{"formula": "SrOs2O6", "sg": "P-31m", "case": "(10-11) surface, 10.2 Å film", "xc": "r²SCAN+D3(BJ)-ATM", "surface energy [J m⁻²]": 0.87}
{"formula": "hexagonal MnTaSi (140) surface", "sg": "P-62m, hexagonal", "xc": "DFT-r2SCAN", "surface energy [J m⁻²]": 2.44}